Calculated properties

[r2SCAN] ZrPaSrKO6 in P21: calculated energy gap = 3.8 eV